First-principles data

Within r²SCAN+rVV10, a Pm3̄n V₃Sb(110)/P6₃/mmc Cr₂AlC(0001) stack is found to have a work of separation per unit area of 5.26 J/m², a shortest interatomic distance across the interface of 2.12 angstrom and a work function difference (V₃Sb minus Cr₂AlC) of -0.88 eV.
Within r²SCAN, BaAg₄Au₈ (I4/mmm) is found to have a Ba 5d contribution to N(E_F) in states per eV per Ba atom of 0.28, an Ag 4d contribution to N(E_F) in states per eV per Ag atom of 0.039 and an Au 5d contribution to N(E_F) in states per eV per Au atom of 0.049.
B incorporated on the Al site in non-crystalline Al₂O₃ (mean of the individual site values) was studied in HSE (remark: this method failed its lab check; a learned potential made the glass; often metastable; the carrier often lies away from the defect), where its (−/0) thermodynamic transition level above the valence band edge equals 5.93 eV and its (−/0) thermodynamic transition level below the conduction band edge equals -0.47 eV.
P-type carriers in Y₂Se₂S (Cmcm) was studied in HSE06 + spin-orbit coupling, where its thermoelectric power (TEP) at 300 K with doping of 1e+18 per cubic centimetre equals 424 μV/K, its thermoelectric power (TEP) at 300 K with doping of 1e+19 per cubic centimetre equals 233 μV/K, its thermoelectric power (TEP) at 300 K with doping of 1e+20 per cubic centimetre equals 85 μV/K and its thermoelectric power (TEP) at 300 K with doping of 1e+21 per cubic centimetre equals 27 μV/K.
LiCaMoO4Cl (P21/m) was studied in r²SCAN, where its m_e* equals 4.00 m₀.
Within HSE, the (100) face of Mg₆SiO₈ (Fm3̄m) (top layer O, then Mg₄O₂, from the bulk band edges) is found to have a CBM depth below vacuum of -0.31 eV.
SrMgZn₂O₄ (I4̄2m) was studied in r²SCAN, where its VB1–VB2 splitting equals 0.19 eV.
PdTeSe (P3m1) was studied in r²SCAN+rVV10, where its atomic volume equals 22.0 Å^3/atom.